We ran HSE03 on Ge3Ni4SiSr2 (#38) and found that its theoretical energy gap is 0.00 eV. We ran PBEsol on Cs3FH2 (#139) and found that its E_f is -1.03 eV/atom.